DFT (r2SCAN) run on AlVFe2 in Fm-3m, #225, 300 K finished: third-order force as a percentage of the second-order force for classical thermal displacements = 9, % of heat-carrying phonon scattering from 4ph processes = 6, coherences' conductivity κ_C as a percentage of total lattice thermal conductivity = 0.00
DFT (r2SCAN) run on W3Lu2Ba6O18 in R-3m, #166, 300 K finished: third-order force as a percentage of the second-order force for classical thermal displacements = 16, % of heat-carrying phonon scattering from 4ph processes = 11, coherences' conductivity κ_C as a percentage of total lattice thermal conductivity = 18
r²SCAN+U run on MnMgB2O5 in P-1, #2, 300 K finished: third-order force as a percentage of the second-order force for classical thermal displacements = 13, % of heat-carrying phonon scattering from 4ph processes = 10, coherences' conductivity κ_C as a percentage of total lattice thermal conductivity = 9
r²SCAN+rVV10 run on Rb2CoSe2 in Ibam, at 300 K finished: third-order force as a percentage of the second-order force for classical thermal displacements = 27, % of heat-carrying phonon scattering from 4ph processes = 11, coherences' conductivity κ_C as a percentage of total lattice thermal conductivity = 10